Calculated properties

| Crystal | Space group | Theory | Unit cell volume [Å³] | Number of atoms in the cell |
|---|---|---|---|---|
| B2 MgAg | Pm-3m | PET-OMat-S (machine-learned potential) | 37.06 | 2 |